tetragonal Y4AgCd (space group No. 123), same cell size and shape as Y4AgIn
functional: r2SCAN
resistivity times mean free path, ρλ (along c): 29.35 10⁻¹⁶ Ω m²

LaY4Au (space group P4/mmm)
functional: r2SCAN
resistivity times mean free path, ρλ (along c): 14.47 10⁻¹⁶ Ω m²

hexagonal CaIrB (space group No. 187)
functional: r2SCAN
resistivity times mean free path, ρλ (along c): 33.97 10⁻¹⁶ Ω m²

tetragonal YNi2GeP (space group No. 107), same cell size and shape as YRu2GeP
functional: r2SCAN
resistivity times mean free path, ρλ (along c): 9.905 10⁻¹⁶ Ω m²

tetragonal Y2PtIn (space group No. 123)
functional: r2SCAN
resistivity times mean free path, ρλ (along c): 18.88 10⁻¹⁶ Ω m²

LaSc2Mg3 (space group P4/mmm)
functional: r2SCAN
resistivity times mean free path, ρλ (along c): 26.51 10⁻¹⁶ Ω m²

tetragonal LaCuAl3 (space group No. 107)
functional: PBEsol
resistivity times mean free path, ρλ (along c): 23.83 10⁻¹⁶ Ω m²